## AlMn5Nb4 in P4/mmm, no. 123
DFT (PBEsol) results
volume of the conventional unit cell: 135.7 Å³
number of formula units Z: 1
volume per atom: 13.57 Å³

## Al3Ga3N5As in Cm, no. 8
DFT (PBE) results
volume of the unit cell: 308.2 Å³
number of atoms in the cell: 24

## Mo6V4TiZr in C2/m, no. 12
HSE06 hybrid DFT results
volume of the unit cell: 361.0 Å³
number of formula units Z: 2

## lithium niobate-type ZnGeO3
HSE06 hybrid DFT results
cell volume (hexagonal axes): 284.1 Å³
number of formula units Z: 6